Calculated properties

According to DFT-LDA, paraelectric LiNbO3 (R-3c) has a unit cell volume (hexagonal axes, Z = 6) of 310.7 Å³. At the r²SCAN level, Ge1 O3 Tl2 (Cmc2₁) shows a conventional cell volume (Z = 4) of 450.5 Å³ and a volume per atom of 18.77 Å³. At the r²SCAN level, NaPtTe2 (R-3m) shows a unit cell volume (hexagonal axes, 12 atoms) of 315.8 Å³. At the PET-OMAD-S (machine-learned potential) level, Cu1 Sc1 Sn1 (P6₃mc) shows a cell volume V of 111.0 Å³ and a number of formula units Z of 2. According to PET-MAD-S 1.6 (machine-learned potential), Al6 As1 In1 P6 (R3m) has a cell volume (hexagonal axes, Z = 3) of 905.5 Å³. According to MACE-MPA-0 (machine-learned potential), Co4 Ge1 Hf1 Si3 Zr1 (Amm2) has a conventional cell volume of 275.5 Å³ and a number of formula units Z of 2. At the PET-OMat-S (machine-learned potential) level, Ag2 Li1 (P6/mmm) shows a unit cell volume (Z = 1) of 54.09 Å³. At the PET-MAD-S 1.6 (machine-learned potential) level, Al1 In2 N2 Sb1 (I-4m2) shows a cell volume V (12 atoms) of 219.6 Å³ and a volume per atom of 18.30 Å³. According to MACE-MPA-0 (machine-learned potential), Cr1 F12 K4 Pt1 (R-3m) has a conventional cell volume (hexagonal axes, Z = 3) of 949.3 Å³. According to MACE-MPA-0+D3(BJ) (machine-learned potential), Hf3 O8 Si1 (Pmm2) has a cell volume V of 128.6 Å³ and a number of atoms in the cell of 12. At the PET-OMat-S (machine-learned potential) level, Fe2 Ga1 Mn1 (P4/mmm) shows a cell volume (Z = 1) of 48.99 Å³. According to PET-OMAD-S (machine-learned potential), Al1 B1 Ga2 P4 (R3m) has a unit cell volume (hexagonal axes, Z = 3) of 430.4 Å³.